| compound | space group | system | method | result |
|---|---|---|---|---|
| RaPtCl$_{5}$ | C2/c | - | r2SCAN+rVV10 | formation energy from the elements -1.66 eV per atom |
| Mo2GaC | P63/mmc | on the lattice of Hf2GaC | PBEsol | N(E) within ~0.2 eV of E$_{F}$ 0.797 states/eV per atom |